Computed values

Compound & Symmetry & Method & Result \\
\hline
orthorhombic GaBiSr$_{2}$O$_{5}$ & Cmc2$_{1}$ & r²SCAN & electron density of states mass 0.78 m_e; effective density of conduction states at 300 K 1.7e+19 per cm³; distance to the next conduction band 0.40 eV; hole mass 4.1 m_e; hole density of states mass 7.9 m_e; effective density of valence states at 300 K 5.6e+20 per cm³ \\
rhombohedral Rb$_{2}$PaI$_{6}$O$_{18}$ & R-3 & r²SCAN & electron density of states mass 1.1 m_e; effective density of conduction states at 300 K 2.9e+19 per cm³; distance to the next conduction band of its spin 0.25 eV; distance to the conduction bottom of the other spin 0.01 eV; hole density of states mass 15 m_e; effective density of valence states at 300 K 1.5e+21 per cm³ \\
Sc2Se3 & P-3m1 & r2SCAN+rVV10 & electron density of states mass 2.0 m_e; effective density of conduction states at 300 K 7e+19 per cm³; distance to the next conduction band 0.91 eV; hole mass 0.76 m_e; hole density of states mass 2.4 m_e; effective density of valence states at 300 K 9.6e+19 per cm³ \\
monoclinic NaMoO$_{6}$I & P2$_{1}$ & r²SCAN & electron density of states mass 3.0 m_e; effective density of conduction states at 300 K 1.3e+20 per cm³; distance to the next conduction band 0.72 eV; hole mass 1.9 m_e; hole density of states mass 3.0 m_e; effective density of valence states at 300 K 1.3e+20 per cm³ \\
monoclinic PdCu$_{3}$K$_{2}$F$_{12}$ & C2 & r²SCAN & electron density of states mass 8.4 m_e; effective density of conduction states at 300 K 6.2e+20 per cm³; distance to the next conduction band of its spin 0.01 eV; hole mass 35 m_e; hole density of states mass 13 m_e; effective density of valence states at 300 K 1.2e+21 per cm³ \\
cubic In$_{5}$S$_{4}$ & Pa-3 & r2SCAN+rVV10 & electron density of states mass 9.8 m_e; effective density of conduction states at 300 K 7.7e+20 per cm³; distance to the next conduction band 0.00 eV; hole mass 2.9 m_e; hole density of states mass 5.3 m_e; effective density of valence states at 300 K 3.1e+20 per cm³ \\
tetragonal IrCoTi$_{2}$Li$_{2}$Ge$_{2}$ & P-4m2 & r²SCAN & electron density of states mass 7.3 m_e; effective density of conduction states at 300 K 5e+20 per cm³; distance to the next conduction band 0.11 eV; hole mass 1.7 m_e; hole density of states mass 3.0 m_e; effective density of valence states at 300 K 1.3e+20 per cm³ \\
cubic Sn$_{2}$Ca$_{6}$NCl & Fm-3m & r2SCAN+rVV10 & electron density of states mass 0.32 m_e; effective density of conduction states at 300 K 4.5e+18 per cm³; distance to the next conduction band 0.00 eV; hole mass 0.099 m_e; hole density of states mass 0.31 m_e; effective density of valence states at 300 K 4.2e+18 per cm³ \\
rhombohedral Pt$_{3}$Li$_{4}$O$_{8}$ & R-3m & r²SCAN & electron density of states mass 3.0 m_e; effective density of conduction states at 300 K 1.3e+20 per cm³; distance to the next conduction band 0.08 eV; hole mass 5.6 m_e; hole density of states mass 15 m_e; effective density of valence states at 300 K 1.4e+21 per cm³ \\
ZrHfO$_{4}$ & Cmmm & r²SCAN & electron density of states mass 2.3 m_e; effective density of conduction states at 300 K 8.7e+19 per cm³; distance to the next conduction band 0.31 eV; hole mass 2.0 m_e; hole density of states mass 2.0 m_e; effective density of valence states at 300 K 7.1e+19 per cm³ \\
NaOH·4H2O & C2 & r2SCAN+rVV10 & electron density of states mass 0.53 m_e; effective density of conduction states at 300 K 9.7e+18 per cm³; distance to the next conduction band 2.17 eV; hole mass 9.8 m_e; hole density of states mass 15 m_e; effective density of valence states at 300 K 1.4e+21 per cm³ \\
orthorhombic PbCd$_{2}$Rb$_{4}$Ge & Amm2 & r²SCAN & electron density of states mass 0.59 m_e; effective density of conduction states at 300 K 1.1e+19 per cm³; distance to the next conduction band 0.16 eV; hole mass 1.3 m_e; hole density of states mass 1.5 m_e; effective density of valence states at 300 K 4.4e+19 per cm³ \\
tetragonal ZnCaPF & P4/nmm & r²SCAN & electron density of states mass 0.39 m_e; effective density of conduction states at 300 K 6.1e+18 per cm³; distance to the next conduction band 0.40 eV; hole mass 0.54 m_e; hole density of states mass 4.3 m_e; effective density of valence states at 300 K 2.3e+20 per cm³ \\
monoclinic Y$_{2}$PmTl$_{3}$S$_{6}$ & C2/m & r2SCAN+rVV10 & electron density of states mass 3.6 m_e; effective density of conduction states at 300 K 1.7e+20 per cm³; distance to the next conduction band 0.00 eV; hole mass 0.36 m_e; hole density of states mass 0.39 m_e; effective density of valence states at 300 K 6.2e+18 per cm³ \\
SrAcCrO4 & I4mm & r2SCAN+U & electron density of states mass 0.60 m_e; effective density of conduction states at 300 K 1.2e+19 per cm³; distance to the next conduction band of its spin 0.22 eV; hole mass 4.2 m_e; hole density of states mass 7.0 m_e; effective density of valence states at 300 K 4.6e+20 per cm³ \\
tetragonal VSnCrO$_{6}$ & P4$_{2}$nm & r2SCAN+U & electron density of states mass 2.9 m_e; effective density of conduction states at 300 K 1.2e+20 per cm³; distance to the next conduction band of its spin 0.02 eV; hole mass 5.4 m_e; hole density of states mass 9.6 m_e; effective density of valence states at 300 K 7.5e+20 per cm³ \\
monoclinic C$_{6}$H$_{12}$N$_{2}$O$_{8}$ & P2$_{1}$/c & r2SCAN+rVV10 & electron density of states mass 8.5 m_e; effective density of conduction states at 300 K 6.2e+20 per cm³; distance to the next conduction band 0.00 eV; hole mass 42 m_e; hole density of states mass 23 m_e; effective density of valence states at 300 K 2.8e+21 per cm³ \\
monoclinic C$_{16}$H$_{6}$O$_{8}$Zn$_{2}$ & C2/c & r2SCAN+rVV10 & electron density of states mass 10 m_e; effective density of conduction states at 300 K 8.3e+20 per cm³; distance to the next conduction band 0.00 eV; hole mass 11 m_e; hole density of states mass 6.9 m_e; effective density of valence states at 300 K 4.5e+20 per cm³ \\
monoclinic La$_{4}$N$_{2}$S$_{3}$ & C2/m & r2SCAN+rVV10 & electron density of states mass 1.5 m_e; effective density of conduction states at 300 K 4.7e+19 per cm³; distance to the next conduction band 1.00 eV; hole mass 1.7 m_e; hole density of states mass 2.2 m_e; effective density of valence states at 300 K 8.2e+19 per cm³ \\
Ag2HgF8 & P4/mcc & r²SCAN & electron density of states mass 2.4 m_e; effective density of conduction states at 300 K 9.6e+19 per cm³; distance to the next conduction band 0.33 eV; hole mass 3.0 m_e; hole density of states mass 4.5 m_e; effective density of valence states at 300 K 2.4e+20 per cm³ \\
monoclinic Na$_{3}$AlP$_{2}$O$_{8}$ & C2/m & r²SCAN & electron density of states mass 0.49 m_e; effective density of conduction states at 300 K 8.7e+18 per cm³; distance to the next conduction band 2.95 eV; hole mass 2.0 m_e; hole density of states mass 2.7 m_e; effective density of valence states at 300 K 1.1e+20 per cm³ \\
tetragonal MgTlBr$_{2}$Cl & P4/mmm & r2SCAN+rVV10 & electron density of states mass 0.34 m_e; effective density of conduction states at 300 K 5e+18 per cm³; distance to the next conduction band 1.36 eV; hole mass 1.2 m_e; hole density of states mass 4.1 m_e; effective density of valence states at 300 K 2e+20 per cm³ \\
PbO & P63mc & r2SCAN+rVV10 & electron density of states mass 1.2 m_e; effective density of conduction states at 300 K 3.2e+19 per cm³; distance to the next conduction band 0.71 eV; hole mass 1.3 m_e; hole density of states mass 1.6 m_e; effective density of valence states at 300 K 4.9e+19 per cm³ \\
monoclinic C$_{18}$H$_{8}$Cl$_{4}$O$_{2}$ & C2/c & r2SCAN+rVV10 & electron density of states mass 2.5 m_e; effective density of conduction states at 300 K 9.9e+19 per cm³; distance to the next conduction band 0.00 eV; hole mass 3.7 m_e; hole density of states mass 5.2 m_e; effective density of valence states at 300 K 3e+20 per cm³ \\
monoclinic Be$_{2}$RbF$_{5}$ & C2 & r²SCAN & electron density of states mass 0.59 m_e; effective density of conduction states at 300 K 1.1e+19 per cm³; distance to the next conduction band 3.09 eV; hole mass 9.5 m_e; hole density of states mass 15 m_e; effective density of valence states at 300 K 1.4e+21 per cm³ \\
monoclinic PbCs$_{4}$O$_{3}$ & P2$_{1}$ & r2SCAN+rVV10 & electron density of states mass 4.3 m_e; effective density of conduction states at 300 K 2.2e+20 per cm³; distance to the next conduction band 0.13 eV; hole mass 14 m_e; hole density of states mass 12 m_e; effective density of valence states at 300 K 1e+21 per cm³ \\
orthorhombic K$_{5}$AsO$_{4}$F$_{2}$ & Amm2 & r²SCAN & electron density of states mass 0.54 m_e; effective density of conduction states at 300 K 1e+19 per cm³; distance to the next conduction band 2.02 eV; hole mass 7.9 m_e; hole density of states mass 20 m_e; effective density of valence states at 300 K 2.3e+21 per cm³ \\
zircon-type LuPO4 & I41/amd & r²SCAN & electron density of states mass 0.47 m_e; effective density of conduction states at 300 K 8.2e+18 per cm³; distance to the next conduction band 0.45 eV; hole mass 3.4 m_e; hole density of states mass 4.4 m_e; effective density of valence states at 300 K 2.3e+20 per cm³ \\
trigonal AlBiTeO$_{6}$ & P312 & r²SCAN & electron density of states mass 0.77 m_e; effective density of conduction states at 300 K 1.7e+19 per cm³; distance to the next conduction band 1.43 eV; hole mass 0.68 m_e; hole density of states mass 1.1 m_e; effective density of valence states at 300 K 2.8e+19 per cm³ \\
monoclinic Ag$_{2}$TmErS$_{4}$ & P2/m & r2SCAN+rVV10 & electron density of states mass 3.1 m_e; effective density of conduction states at 300 K 1.3e+20 per cm³; distance to the next conduction band 0.00 eV; hole mass 0.65 m_e; hole density of states mass 4.0 m_e; effective density of valence states at 300 K 2e+20 per cm³ \\
monoclinic TiLuO$_{3}$ & Cc & r2SCAN+U & electron density of states mass 3.6 m_e; effective density of conduction states at 300 K 1.7e+20 per cm³; distance to the next conduction band of its spin 0.00 eV; distance to the conduction bottom of the other spin 0.10 eV; hole mass 22 m_e; hole density of states mass 13 m_e \\
monoclinic Sc$_{2}$CeCs$_{3}$Te$_{6}$ & C2/m & r2SCAN+rVV10 & electron density of states mass 1.6 m_e; effective density of conduction states at 300 K 5.1e+19 per cm³; distance to the next conduction band of its spin 0.07 eV; hole density of states mass 18 m_e; effective density of valence states at 300 K 2e+21 per cm³; distance to the next valence band of its spin 0.64 eV \\